Computed values

DFT (r2SCAN) gives hexagonal K6MgO4 (potassium magnesium oxide) [P6_3mc] a shortest Mg–O bond length of 2.00 Å and a shortest K–O bond length of 2.65 Å.